First-principles data

| Formula | Symmetry | Method | Cell volume (Z = 1) [Å³] |
|---|---|---|---|
| SnReSe4 | #10 | optB88-vdW | 147.3 |